Simulation summary

## RhCu2Al in I4/mmm
WC results
unit cell volume (Z = 2): 101.4 Å³